First-principles data

| Compound | Space group | Functional | Remark | Result |
|---|---|---|---|---|
| NaIn<sub>4</sub>I<sub>5</sub> | I4/m | r2SCAN+rVV10 | - | unit cell volume 784.2 Å³; number of atoms in the cell 20 |
| In5P3S3 | Pmm2 | MS1 | - | conventional cell volume 299.7 Å³; number of formula units Z 1 |
| Mo<sub>3</sub>InTe<sub>3</sub> | P6<sub>3</sub>/m | r²SCAN | - | conventional cell volume 367.7 Å³; number of formula units Z 2; volume per atom 26.27 Å³ |
| AgZn7Hf8F48 | P-1 | r²SCAN | - | unit cell volume 932.5 Å³; number of formula units Z 1 |
| NiCoGa<sub>2</sub> | P4/mmm | HSE | - | cell volume V (Z = 1) 47.02 Å³; volume per atom 11.76 Å³ |
| Hf<sub>2</sub>ZrN | C2/m | PET-MAD-S 1.6 (machine-learned potential) | - | unit cell volume (8 atoms) 140.3 Å³ |
| wurtzite ZnSe | - | PET-MAD-S 1.6 (machine-learned potential) | - | cell volume V 91.14 Å³; number of atoms in the cell 4 |
| Li<sub>3</sub>CuSi | P-6m2 | r2SCAN+rVV10 | - | cell volume V 80.10 Å³; number of formula units Z 1; volume per atom 16.02 Å³ |
| RuCu<sub>2</sub>Co<sub>2</sub> | I4/mmm | MACE-MPA-0 (machine-learned potential) | - | cell volume (Z = 2) 120.4 Å³ |
| Sr<sub>3</sub>N<sub>2</sub> | P-3m1 | GGA-PBEsol | - | volume of the conventional unit cell 121.6 Å³; number of atoms in the cell 5 |
| BeIn2Al6SiN10 | P1 | HSE | - | volume of the conventional unit cell 215.6 Å³; number of formula units Z 1 |
| Mn<sub>3</sub>Si<sub>2</sub>F<sub>6</sub> | R-3m | r2SCAN+U | - | conventional cell volume (hexagonal axes, 33 atoms) 498.0 Å³ |
| LiAgS | F-43m | MACE-MPA-0 (machine-learned potential) | - | unit cell volume (Z = 4) 220.4 Å³ |
| SiO<sub>2</sub> | P1 | MACE-MPA-0 (machine-learned potential) | - | conventional cell volume (Z = 4) 210.5 Å³; volume per atom 17.54 Å³ |
| C<sub>38</sub>H<sub>32</sub>As<sub>2</sub> | C2 | r2SCAN+rVV10 | - | conventional cell volume 1479 Å³; number of formula units Z 2 |
| Ca<sub>3</sub>PCl<sub>3</sub> perovskite | - | vdW-DF2 | - | unit cell volume 192.2 Å³; number of formula units Z 1 |
| KCu<sub>3</sub>S<sub>2</sub> | C2/m | r²SCAN | - | unit cell volume 426.2 Å³; number of atoms in the cell 24; volume per atom 17.76 Å³ |
| MoRuGe | F-43m | r2SCAN+rVV10 | - | cell volume V 198.8 Å³; number of atoms in the cell 12; volume per atom 16.57 Å³ |
| KCuS | P6<sub>3</sub>/mmc | r2SCAN+rVV10 | - | unit-cell volume 126.4 Å³; number of formula units Z 2 |
| In<sub>2</sub>GaBSb<sub>2</sub>As<sub>2</sub> | Pmm2 | HSE | - | volume of the conventional unit cell (Z = 1) 206.0 Å³ |
| Hf<sub>2</sub>ZrTiO<sub>8</sub> | C222 | PBEsol+U | - | conventional cell volume 322.4 Å³; number of formula units Z 2 |
| ordered GaTe<sub>0.5</sub>S<sub>0.5</sub> | R3m | r2SCAN+D3(BJ) | - | conventional cell volume (hexagonal axes) 310.2 Å³; number of atoms in the cell 12 |
| Sr2BiVO6 | I4/m | GGA-PBE | - | conventional cell volume 282.2 Å³; number of atoms in the cell 20 |
| YScInN3 | Imm2 | SevenNet-l3i5 (machine-learned potential) | - | unit cell volume 158.3 Å³; number of atoms in the cell 12 |
| Zn<sub>3</sub>HgCd<sub>6</sub>S<sub>2</sub>Te<sub>8</sub> | P1 | GGA-PBEsol | - | cell volume 602.3 Å³; number of formula units Z 1 |
| K2CaPbBr6 | Fm-3m | r²SCAN | - | cell volume 1560 Å³; number of formula units Z 4; volume per atom 39.00 Å³ |
| PrPdSb | P-6m2 | r²SCAN | - | unit cell volume (3 atoms) 75.18 Å³; volume per atom 25.06 Å³ |
| L21 MnFe<sub>2</sub>Ge | - | GGA-PBE | not the ground state | cell volume V (Z = 4) 184.2 Å³; volume per atom 11.52 Å³ |
| Li<sub>2</sub>Ba<sub>2</sub>SbBi | P-6m2 | SevenNet-l3i5 (machine-learned potential) | - | unit cell volume 196.5 Å³; number of formula units Z 1 |
| Ga5SbTe2 | I-42m | r2SCAN+rVV10 | - | unit cell volume (16 atoms) 449.6 Å³; volume per atom 28.10 Å³ |
| Zr<sub>2</sub>PtPdSi<sub>2</sub> | P-6m2 | PET-OMAD-S (machine-learned potential) | - | unit cell volume (6 atoms) 100.6 Å³; volume per atom 16.76 Å³ |
| Sc<sub>4</sub>Mn<sub>4</sub>Si<sub>7</sub> | I4/mmm | r²SCAN | - | cell volume (60 atoms) 897.0 Å³ |